Calculated properties

Within HSE, Cu8SeO3 (F-43m, cubic) is found to have a density ρ of 5.627 g/cm3, an average distance from each atom to its closest neighbor of 1.906 angstrom, a unit-cell edge length a of 9.085 angstrom, an average distance d_avg from O to the 4 nearest atoms of 1.906 angstrom and an average distance d_avg from Se to the 4 nearest atoms of 2.149 angstrom.
Within r2SCAN+SOC, conduction-band electrons in Tb2O2Te (I4/mmm, tetragonal) is found to have a Seebeck coefficient (1e+18 cm⁻³ doping, 300 K) of -646 uV/K, a Seebeck coefficient (1e+19 cm⁻³ doping, 300 K) of -448 uV/K, a Seebeck coefficient (1e+20 cm⁻³ doping, 300 K) of -249 uV/K and a Seebeck coefficient (1e+21 cm⁻³ doping, 300 K) of -62 uV/K.